Calculated properties

- BaMgIrSi (P4/nmm): DFT-r2SCAN barium electric field gradient (V_zz) -12.2 ×10²¹ V/m², η of the EFG at Ba 0.00, Ba quadrupolar coupling magnitude 69.7 MHz, highest Ba NQR frequency 34.9 MHz, magnesium electric field gradient (V_zz) 0.53 ×10²¹ V/m², η of the EFG at Mg 0.00
- Ca6HfO8 (Fm-3m): DFT-r2SCAN calcium electric field gradient (V_zz) 2.25 ×10²¹ V/m², η of the EFG at Ca 0.62, Ca quadrupolar coupling magnitude 2.22 MHz, highest Ca NQR frequency 0.457 MHz, hafnium electric field gradient (V_zz) 0.00 ×10²¹ V/m²
- ZrTiCu2 (P4/mmm): DFT-r2SCAN zirconium electric field gradient (V_zz) -3.57 ×10²¹ V/m², η of the EFG at Zr 0.00, Zr quadrupolar coupling magnitude 15.2 MHz, highest Zr NQR frequency 4.56 MHz, titanium electric field gradient (V_zz) 1.68 ×10²¹ V/m², η of the EFG at Ti 0.00
- Hf2Ni (C2/m): DFT-r2SCAN nickel electric field gradient (V_zz) 7.30 ×10²¹ V/m², η of the EFG at Ni 0.43, Ni quadrupolar coupling magnitude 28.6 MHz, highest Ni NQR frequency 14.7 MHz
- CaNiRuAs2 (I-4m2): DFT-r2SCAN arsenic electric field gradient (V_zz) -3.25 ×10²¹ V/m², η of the EFG at As 0.35, As quadrupolar coupling magnitude 24.4 MHz, highest As NQR frequency 12.5 MHz
- YMnAlS4 (Imma): DFT-r2SCAN yttrium electric field gradient (V_zz) 3.28 ×10²¹ V/m², η of the EFG at Y 0.10, manganese electric field gradient (V_zz) 2.02 ×10²¹ V/m², η of the EFG at Mn 0.01, Mn quadrupolar coupling magnitude 16.1 MHz, highest Mn NQR frequency 4.83 MHz
- Hf4MoS (C2/m): DFT-r2SCAN molybdenum electric field gradient (V_zz) 12.8 ×10²¹ V/m², η of the EFG at Mo 0.89, Mo quadrupolar coupling magnitude 6.81 MHz, highest Mo NQR frequency 1.83 MHz, sulfur electric field gradient (V_zz) -2.85 ×10²¹ V/m², η of the EFG at S 0.48
- Cu4Au5Al (P4/mmm): DFT-r2SCAN aluminum electric field gradient (V_zz) -0.55 ×10²¹ V/m², η of the EFG at Al 0.00, Al quadrupolar coupling magnitude 1.94 MHz, highest Al NQR frequency 0.582 MHz
- CsKGeSeS2 (C2/m): r2SCAN+rVV10 selenium electric field gradient (V_zz) 40.2 ×10²¹ V/m², η of the EFG at Se 0.14
- Na2PuBr5 (Cmcm): r2SCAN+U sodium electric field gradient (V_zz) -0.145 ×10²¹ V/m², η of the EFG at Na 0.64, Na quadrupolar coupling magnitude 0.365 MHz, highest Na NQR frequency 0.195 MHz
- DyMo2SbO9 (C2/c): DFT-r2SCAN antimony electric field gradient (V_zz) -39.9 ×10²¹ V/m², η of the EFG at Sb 0.06, Sb quadrupolar coupling magnitude 523 MHz, highest Sb NQR frequency 157 MHz
- MnZrNbO6 (P42nm): r2SCAN+U manganese electric field gradient (V_zz) -8.13 ×10²¹ V/m², η of the EFG at Mn 0.30, Mn quadrupolar coupling magnitude 64.9 MHz, highest Mn NQR frequency 19.1 MHz, zirconium electric field gradient (V_zz) -7.63 ×10²¹ V/m², η of the EFG at Zr 0.25